{"compound": "LaMn2Sb2", "space_group": "P-3m1", "method": "vdW-DF2", "net moment [μB per atom]": 0.0}
{"compound": "CuMnO2", "space_group": "C2/m", "method": "DFT-r2SCAN", "net moment [μB per atom]": 0.0}
{"compound": "pyrite-type rhodium diselenide", "method": "AM05", "net moment [μB per atom]": 0.0}
{"compound": "Co2GeY", "space_group": "Cmcm", "method": "DFT-PBEsol", "net moment [μB per atom]": 0.1}
{"compound": "CsCl-type cobalt monosilicide", "space_group": "Pm-3m", "system": "(001) biaxial strain, ε = -2.25%", "method": "WC", "net moment [μB per atom]": 0.2}
{"compound": "Pd14ScV", "space_group": "P4/mmm", "method": "DFT-r2SCAN", "net moment [μB per atom]": 0.1}
{"compound": "NiGeO3", "space_group": "Pmma", "method": "r2SCAN+U", "net moment [μB per atom]": 0.0}
{"compound": "B2 CoSc", "method": "DFT-r2SCAN", "net moment [μB per atom]": 0.0}